Fr3AmSb2O6 [P-3m1, #164] was studied in r2SCAN meta-GGA, where its unit cell volume (12 atoms) equals 288.1 Å³. YAl2P [P6_222, #180] was studied in PET-OMat-S (machine-learned potential), where its cell volume V (12 atoms) equals 245.5 Å³.